Computed values

With r2SCAN+U, we obtain for CdNiRhF6 [P-31c, #163] an energy above the convex hull of 132 meV atom⁻¹ and a density of 5.44 g/cm3. With r2SCAN+U, we obtain for Cu3NiF6 [C2/m, #12] a minimum copper–fluorine bond distance d_min of 1.84 angstrom and a minimum nickel–fluorine bond distance d_min of 1.96 angstrom. With r²SCAN, we obtain for Nb4Ni2N [Fd-3m, #227] a plasma frequency ω_p of 2.02 eV, a v_F,rms of 1.97 ×10⁵ m/s and a ρλ of 25.8 ×10⁻¹⁶ Ω m². Calculations on the (001) face of AuZn [P213, #198] (film thickness 5.0 Å) with PET-OMat-S (machine-learned potential) yield a surface energy γ of 0.6 J/m^2. Calculations on Sc2MnFeSi2C [Cm, #8] with r²SCAN yield a minimum iron–carbon bond distance d_min of 1.82 angstrom, a minimum manganese–carbon bond distance d_min of 1.82 angstrom, a minimum iron–silicon bond distance d_min of 2.30 angstrom, a minimum manganese–silicon bond distance d_min of 2.32 angstrom and a minimum scandium–carbon bond distance d_min of 2.38 angstrom. With HSE06, we obtain for Ga2TcCl6 [Fm-3m, #225] a computed band-gap energy of 2.8 eV. Calculations on a N atom occupying an O lattice site in Sb2(SO4)3 (antimony sulfate) [P21/c, #14] (4e site at (0.16, 0.56, 0.4), most favorable growth conditions for the defect) with r2SCAN with HSE06 band edges yield a ΔE_f(q = +1) with the Fermi energy at the VBM of 2.46 eV, a ΔE_f(q = 0) with the Fermi energy at the VBM of 3.67 eV and a ΔE_f(q = -1) with the Fermi energy at the VBM of 4.96 eV. With HSE06, we obtain for Rb2KCrOF5 [Fmm2, #42] a computed lowest direct bandgap of 2.68 eV. Calculations on post-aragonite barium carbonate with r²SCAN yield a computed lowest direct bandgap of 5.32 eV. With r²SCAN, we obtain for Rb2In3 [I4/mmm, #139] a Rb 4p electron count per atom (filled states) of 6.0, a DOS-weighted average of E − E_VBM over occupied Rb 4p states of -12.97 eV, an In 5s electron count per atom (filled states) of 1.2, a DOS-weighted average of E − E_VBM over occupied In 5s states of -5.12 eV, an In 5p electron count per atom (filled states) of 2.3 and a DOS-weighted average of E − E_VBM over occupied In 5p states of -2.09 eV. With r2SCAN+rVV10, we obtain for C6H10N4O4 [P-1, #2] a C 2p electron count per atom (filled states) of 2.2, a DOS-weighted average of E − E_VBM over occupied C 2p states of -5.49 eV, a H 1s electron count per atom (filled states) of 0.6, a DOS-weighted average of E − E_VBM over occupied H 1s states of -5.49 eV, an O 2p electron count per atom (filled states) of 4.6 and a DOS-weighted average of E − E_VBM over occupied O 2p states of -3.24 eV. Calculations on LaInCl6 [C2/c] (on the lattice of YInCl6) with r2SCAN+D3(BJ) yield an effective mass of electrons of 0.93 m_e. Calculations on the (001) face of HoMgSn [I4/mmm, #139] (top layer Ho, then Sn) with r²SCAN yield an electron work function of 3.2 eV. With r²SCAN, we obtain for La2Pd2Ge [Immm, #71] a lattice parameter a of 4.634 angstrom, a cell length b of 5.754 angstrom, a lattice parameter c of 8.528 angstrom, a density of 8.227 g/cm3 and an average nearest-neighbor distance ⟨d_NN⟩ of 2.833 angstrom. Calculations on (PCl4)(ICl2) [P-421m, #113] with r2SCAN+rVV10 yield a V/N of 30 Å³ per atom. Calculations on Ge substituting for Al or Ga at the Al0.25Ga0.75N/GaN(0001) interface (0.95 x 10^14 cm^-2) with r²SCAN yield an E(solute at interface) − E(solute in bulk GaN) of 0.05 eV and an E(solute at interface) − E(solute in bulk Al0.25Ga0.75N) of -0.07 eV. With r2SCAN+rVV10, we obtain for HgUO4 [Cmmm] an energy above the convex hull of 0.0 meV atom⁻¹, an E_coh per atom of 5.34 eV atom⁻¹, a density of 9.21 g/cm3 and a formation energy per atom including spin-orbit coupling of -2.336 eV atom⁻¹. With HSE06, we obtain for orthorhombic Sm2TiO5 (remark: 4f levels left out) a computed lowest direct bandgap of 5.28 eV. Experimentally, Sm2TiO5 (Pnma) has an optical gap of 4.7 eV (film, 298 K, oxidised Sm/TiO2 bilayer on quartz, Tauc plot). Calculations on ZrAu2Zn8 [Immm, #71] with r²SCAN yield a N_4d(E_F) of Zr in states/(eV·Zr atom) of 1.04, a N_5d(E_F) of Au in states/(eV·Au atom) of 0.075 and a N_3d(E_F) of Zn in states/(eV·Zn atom) of 0.007. Calculations on V2Co3 [Immm, #71] (at 12 GPa) with PBEsol (remark: without LO-TO splitting) yield a top zone-centre optical mode of 318 cm-1. With r2SCAN+rVV10 and r2SCAN, we obtain for In3PS3 [Pmn21, #31] a square of the largest thickness-shear coupling factor k of 8.0 %, a thin-film piezo coefficient e31f (max.) of 0.35 C m⁻² and a largest energy harvesting figure of merit e_31,f²/ε of 1.5 GPa. Calculations on In2AlGa3P4Sb2 [Cm, #8] with PBEsol yield a compression modulus of 62 GPa. Calculations on CdAs2 [P41212] with r2SCAN+rVV10 yield a formation energy per atom of -0.1 eV atom⁻¹. Experimentally, CdAs2 (I4122) has a formation enthalpy of -4.2 kcal/mol (298 K). Calculations on NaLiTlMgSbSe4 [R3m, #160] with r²SCAN yield a magnetic moment of 0.0 μB/atom. Calculations on AgW7Se16 [Cm, #8] with r2SCAN+rVV10 yield a compression modulus of 44 GPa. Calculations on Ba3Mg3AsP2H3 [R3, #146] with r²SCAN yield a static ε_r of 14. Calculations on Y2TeSeS [C2/m, #12] with r2SCAN+rVV10 yield a ΔE(VB1–VB2) of 0.16 eV. Calculations on LaAu3Zn [Pnma] with r²SCAN yield a Zn quadrupolar coupling constant C_Q (absolute value) of 14.8 MHz and a highest pure quadrupole resonance frequency of zinc of 4.07 MHz. With HSE06 with spin–orbit coupling, we obtain for hole transport in cotunnite-type thorium disulfide a thermoelectric power at 600 K and a carrier density of 1e+18 cm⁻³ of 606 μV/K, a thermoelectric power at 600 K and a carrier density of 1e+19 cm⁻³ of 411 μV/K, a thermoelectric power at 600 K and a carrier density of 1e+20 cm⁻³ of 240 μV/K and a thermoelectric power at 600 K and a carrier density of 1e+21 cm⁻³ of 107 μV/K. Calculations on La7GeBi2N2 [I4/mmm] with r2SCAN+rVV10 yield a bare conduction-electron plasma energy E_p of 3.17 eV, a minimum principal-axis bare plasma energy ħω_p,min of 1.59 eV, a lowest plasmon energy of 11.30 eV, a solar absorptivity of the opaque material of 55 %, a visible light transmittance of a 10 nm film of 38 % and a hyperbolic bandwidth of 0.00 eV. With r²SCAN, we obtain for Sc2RhPdAl4 [Amm2, #38] a minimum rhodium–aluminum bond distance d_min of 2.51 angstrom, a minimum palladium–aluminum bond distance d_min of 2.52 angstrom, a minimum scandium–rhodium bond distance d_min of 2.67 angstrom and a minimum scandium–palladium bond distance d_min of 2.71 angstrom. With r²SCAN, we obtain for BaMn2PN [Cmcm, #63] a linear pressure coefficient of E_g of -29.9 meV/GPa, a computed volume deformation potential of the band gap a_V of 1.68 eV, a computed logarithmic volume derivative of the minimum direct bandgap of 1.65 eV, a d ln μ/d ln V of the magnetic moment μ of 0.46 and a bulk modulus −V(∂P/∂V) of 56.0 GPa.